First-principles data

r2SCAN meta-GGA predicts that In4S3 (Pnnm) has a crystal density of 5.05 g/cm^3, a formation energy with respect to competing phases of 17 meV atom⁻¹ and a cohesive energy (E_coh) of 3.23 eV atom⁻¹.
r2SCAN meta-GGA gives AlReSi (I4mm) a crystal density of 9.92 g/cm^3 and a cohesive energy (E_coh) of 5.78 eV atom⁻¹.
r2SCAN meta-GGA gives Cu4NiZn4 (I4/mmm) a crystal density of 8.72 g/cm^3, a formation energy with respect to competing phases of 30 meV atom⁻¹, a cohesive energy (E_coh) of 3.01 eV atom⁻¹ and a Fermi-level density of states of 0.34 per eV per atom.
r2SCAN meta-GGA predicts that CaMg2Te3 (Imm2) (spin polarization neglected) has a crystal density of 3.80 g/cm^3 and a cohesive energy (E_coh) of 3.23 eV atom⁻¹.
r²SCAN+U gives Co2P3O10 (P-1) a crystal density of 2.73 g/cm^3 and a formation energy with respect to competing phases of 52 meV atom⁻¹.
r²SCAN+rVV10 gives ordered ZnSn0.5Ge0.5N2 (Pc) a crystal density of 6.37 g/cm^3, a formation energy with respect to competing phases of 4 meV atom⁻¹ and a cohesive energy (E_coh) of 4.01 eV atom⁻¹.
Experimentally, Cu3FeS4 (idaite) has a density of 4.2 g/cm³ (specific gravity). r2SCAN meta-GGA gives Cu3FeS4 (I-42m) a crystal density of 4.41 g/cm^3, a formation energy with respect to competing phases of 5 meV atom⁻¹, a cohesive energy (E_coh) of 3.93 eV atom⁻¹ and a Fermi-level density of states of 0.47 per eV per atom.
r2SCAN meta-GGA predicts that N5Nd4Ta (C2/m) has a crystal density of 9.00 g/cm^3, a formation energy with respect to competing phases of 57 meV atom⁻¹ and a Fermi-level density of states of 0.22 per eV per atom.